| formula | symmetry | method | result |
|---|---|---|---|
| rhombohedral Cs3WO3F3 | R3 | DFT (PBEsol) | unit-cell volume (hexagonal axes) 635.5 Å³; number of atoms in the cell 30 |
| cubic MgCu3 | Pm-3m | DFT (r2SCAN) | unit cell volume 51.68 Å³; number of formula units Z 1 |
| sylvite (KCl) | - | WC | conventional cell volume (8 atoms) 242.7 Å³ |
| tetragonal Sr2Mg3Au4Al | P-4m2 | DFT (r2SCAN) | volume of the unit cell (10 atoms) 231.6 Å³ |
| monoclinic Mg2Al2CdS6 | C2/m | BEEF-vdW | unit-cell volume (Z = 2) 417.8 Å³ |
| rocksalt KH | - | DFT (PBE) | volume of the conventional unit cell 184.7 Å³; number of formula units Z 4; volume per atom 23.09 Å³ |
| tetragonal Sr2HfTiO6 | I4/m | DFT (PBE) | cell volume (20 atoms) 261.1 Å³; volume per atom 13.05 Å³ |
| orthorhombic Sc6AlGaO2 | Fmmm | DFT (PBEsol) | unit-cell volume 661.3 Å³; number of formula units Z 4 |
| orthorhombic LiS | Fmmm | DFT (r2SCAN) | unit cell volume 335.5 Å³; number of atoms in the cell 16; volume per atom 20.97 Å³ |
| trigonal Bi6TeSe5 | P3m1 | GFN1-xTB (tight binding) | unit cell volume 328.9 Å³; number of formula units Z 1; volume per atom 27.41 Å³ |
| monoclinic LaInZnTeSe2 | Pm | DFT (PBEsol) | unit cell volume (Z = 2) 363.5 Å³; volume per atom 30.29 Å³ |
| rhombohedral Y2Pt3Zn | R-3m | DFT (PBEsol) | cell volume V (hexagonal axes, Z = 3) 323.7 Å³ |